DFT results

strontium chromium iron oxide (Sr4CrFeO6) (space group C2/m) by DFT (r2SCAN) (remark: not the ground state) -> average distance between Cr and its 4 nearest neighbours 2.002 angstrom